## BiS2Sc in P2/c, No. 13
r2SCAN+rVV10 results
elastic constant (C11): 194 GPa
elastic constant (C12): 31.4 GPa
elastic constant (C13): 50.0 GPa
elastic constant (C22): 99.3 GPa
elastic constant (C23): 42.0 GPa
elastic constant (C33): 94.5 GPa

## MgRh3V2 in P4/mmm, No. 123
r²SCAN results
quadrupole coupling size (V): 1.55 MHz
highest NQR line (V): 0.332 MHz